RuPt (P4/mmm), shear strain of +6.75% between the [100] and [001] directions by vdW-DF-cx → frequency of the lowest Γ-point optical mode (negative values denote imaginary frequencies) 128.0 cm⁻¹
Mg2(SeO3)F2 (Pnma), Ho on Mg's site, in the growth that favours it most by r²SCAN with HSE06 band edges → formation energy in the +1 charge state with the Fermi level at the valence band maximum -1.82 eV, formation energy in the 0 charge state with the Fermi level at the valence band maximum 2.71 eV, formation energy in the -1 charge state with the Fermi level at the valence band maximum 7.05 eV
Mg3Au (Pm-3n) by r²SCAN → net magnetization 0.00 μB/atom
In2SnO4 (Pbca) by r²SCAN+rVV10 → formation energy per atom -1.74 eV per atom
In4Sb3As (P-43m), Sb 3d, reference: antimony, in space group 166 by r²SCAN → Fermi-level-referenced binding energy (BE) 527.35 eV, binding energy shift ΔEB -0.85 eV, initial-state contribution to the core-level shift -1.01 eV, final-state screening contribution to the chemical shift 0.17 eV
β-manganese monoboride, migration of the B vacancy, path: the easiest by r²SCAN on a learned potential's paths → migration barrier Em 1.13 eV
TiCu3In4 (P4/mmm) by PBEsol (remark: without LO-TO splitting) → highest phonon wavenumber at q = 0 (without LO–TO splitting) 230 cm⁻¹
amorphous InGaZnO4, Cr on In's site, mean over sites by HSE06 (remark: this method failed its lab check; a learned potential made the glass; often metastable) → (0/1-) CTL above the VBM 3.59 eV, (0/1-) CTL below the CBM -0.86 eV
a-(Al2O3)0.456(SiO2)0.4(Sc2O3)0.144 by HSE06 (remark: a learned potential made the glass) → theoretical energy gap including band tails 5.788 eV
TiWMn (I4mm) by SevenNet-0 (machine-learned potential) (remark: doubtful: it relaxed to a cell whose proportions differ from the given one's by over 8%) → volume per atom 14.2 Å3/atom
Mg3N2 (P-3m1) by r²SCAN → mass density 2.93 g/cm³, cohesive energy Ec 3.73 eV per atom [observed: Mg3N2 (Ia-3): density 2.71 g/cm³ (specific gravity), cohesive energy 439.58 kcal/mol (0 K)]
LiThNS (P4/nmm) by r²SCAN → mh* (ab plane) 0.77 mₑ
AlSeO4F (P-1), neutral Al-on-Se antisite, 28-atom cell by r²SCAN → M_tot per cell 3 μ_B, largest local magnetic moment (spin contribution) 0.636 μ_B
Cu3SnO4 (Cm) by r²SCAN → Cu–O nearest-neighbor distance 1.86 Å, Sn–O nearest-neighbor distance 1.96 Å
Na2CdRh2O6 (C2/m) by r²SCAN → Curie temperature (Tc) 176 K, mean-field estimate of the ordering temperature 348 K, paramagnetic Curie–Weiss temperature 348 K, total magnon bandwidth W_mag 348 meV
Pd5AgZn4 (P4/mmm) by r²SCAN → zz component of the Ag electric-field-gradient tensor in its principal axis system -1.50 ×10²¹ V/m², EFG asymmetry (Ag) 0.00
Rb3Dy2ErO6 (C2/m) by r²SCAN (remark: 4f levels left out) → E_hull 2 meV per atom, mass density 6.92 g/cm³
BaLa2GeN4 (Cmcm) by r²SCAN → La NQCC (absolute value) 14.3 MHz, highest-frequency La NQR line 3.03 MHz, zz component of the Ge electric-field-gradient tensor in its principal axis system -15.0 ×10²¹ V/m², EFG asymmetry (Ge) 0.34, Ge NQCC (absolute value) 71.0 MHz, highest-frequency Ge NQR line 11.7 MHz
Y2AgGe2 (P4/mbm) by r²SCAN → ⟨ε2^inter⟩ (800–2500 nm) 21
Ti5PdZn2 (I4/mmm) by r²SCAN → Zn NQCC (absolute value) 14.5 MHz, highest-frequency Zn NQR line 4.36 MHz
CrTa2S6 (C2/m) by r²SCAN+rVV10 → per-atom electron population of the occupied Cr(3d) states 4.8, centroid of the occupied Cr 3d PDOS (E_VBM = 0) -1.93 eV, per-atom electron population of the occupied Ta(5d) states 3.6, per-atom electron population of the occupied S(3p) states 4.5, centroid of the occupied S 3p PDOS (E_VBM = 0) -3.18 eV
TlPd3O4 (Fm-3m), temperature: 300 K by r²SCAN → median mean free path of heat-carrying phonons 27 nm, median vg of heat-carrying phonons 1.9 km/s, median lifetime of the phonons responsible for heat conduction 17 ps
C9H11N3O2S (P-1) by r²SCAN+rVV10 → formation energy per atom -0.17 eV per atom
silver chromite (AgCrO2) (P2/c), temperature: 600 K by r²SCAN+U → 50% thermal conductivity accumulation frequency 134 cm⁻¹, 90% thermal conductivity accumulation frequency 303 cm⁻¹